| Formula | Space group | Functional | Plasma energy (a) [eV] | Plasma energy (c) [eV] |
|---|---|---|---|---|
| SnPtEr | P-62m, no. 189 | DFT-r2SCAN | 2.4 | 4.1 |